## Ba3AlO4 in Pnma
DFT (r2SCAN) results
isochoric heat capacity (50 K): 54.4 J/(mol K)
isochoric heat capacity (100 K): 101.6 J/(mol K)
isochoric heat capacity (200 K): 145.6 J/(mol K)
isochoric heat capacity (298 K): 166.4 J/(mol K)
isochoric heat capacity (600 K): 188.8 J/(mol K)
isochoric heat capacity (1000 K): 195.2 J/(mol K)

## Ba11Sr3 in Immm
DFT (r2SCAN) results
energy above hull: 37 meV/atom
cohesive energy: 1.97 eV/atom
states at Fermi level: 0.81 per eV per atom
unenhanced Sommerfeld coefficient: 26.6 mJ/(mol K²)
density: 3.23 g/cm³

## tetragonal NaAlSi in No. 129
PET-OMAD-S (machine-learned potential) results
lowest optical phonon at the zone centre (negative if imaginary): 123.8 cm⁻¹
mean linear thermal expansion coefficient at 300 K: 21.15 10⁻⁶/K
thermal expansion coefficient across the c axis at 300 K: 17.45 10⁻⁶/K
thermal expansion coefficient along the c axis at 300 K: 28.55 10⁻⁶/K
mean Grüneisen parameter at 300 K: 1.293
heat capacity at constant pressure at 300 K: 69.81 J/(mol K)

## hexagonal LaRh$_6$Bi$_4$ in No. 187
DFT (r2SCAN) results
energy above hull: 83 meV/atom
cohesive energy: 4.42 eV/atom
states at Fermi level: 0.57 per eV per atom
unenhanced Sommerfeld coefficient: 14.7 mJ/(mol K²)
density: 12.05 g/cm³
formation energy with spin-orbit coupling: -0.211 eV/atom

## tetragonal Y$_2$CoPtC in No. 123
PBEsol+DMFT results
electronic heat capacity coefficient γ: 7.080 mJ/(mol K²)

## TbRu2P2 in I4/mmm
PBEsol+DMFT results
electronic heat capacity coefficient γ: 4.300 mJ/(mol K²)

## tetragonal WMoPt$_4$ in No. 123, uniaxial [001] strain of +2.4%, laterally clamped
PBEsol+DMFT results
electronic heat capacity coefficient γ: 9.150 mJ/(mol K²)

## Nb3VRh4 in I4/mmm
PBEsol+DMFT results
electronic heat capacity coefficient γ: 21.816 mJ/(mol K²)

## tetragonal Ca$_2$MnRh$_4$Ge$_3$ in No. 115
DFT (r2SCAN) results
energy above hull: 4 meV/atom
cohesive energy: 4.84 eV/atom
states at Fermi level: 0.38 per eV per atom
unenhanced Sommerfeld coefficient: 8.9 mJ/(mol K²)
density: 7.14 g/cm³

## Cs4Mg3H10 in Cmce
DFT (r2SCAN) results
isochoric heat capacity (50 K): 90 J/(mol K)
isochoric heat capacity (100 K): 136 J/(mol K)
isochoric heat capacity (200 K): 197 J/(mol K)
isochoric heat capacity (298 K): 253 J/(mol K)
isochoric heat capacity (600 K): 354 J/(mol K)
isochoric heat capacity (1000 K): 394 J/(mol K)

## monoclinic Hf$_3$Bi$_2$Te$_2$ in No. 12
r2SCAN+rVV10 results
energy above hull: 71 meV/atom
cohesive energy: 4.82 eV/atom
states at Fermi level: 0.62 per eV per atom
unenhanced Sommerfeld coefficient: 10.29 mJ/(mol K²)
density: 10.6 g/cm³
formation energy with spin-orbit coupling: -0.505 eV/atom

## orthorhombic CaAg$_4$Zn in No. 51
DFT (r2SCAN) results
energy above hull: 68 meV/atom
cohesive energy: 2.63 eV/atom
states at Fermi level: 0.38 per eV per atom
unenhanced Sommerfeld coefficient: 5.28 mJ/(mol K²)
density: 7.57 g/cm³